Computed values

With the study of adsorption in HSE06 (starting from r2SCAN's structures), we obtain for the (0001) surface of HfMnO₁₂W₃ (R3̄) (slab: large) a HSE06 adsorption energy of OH of 0.75 eV.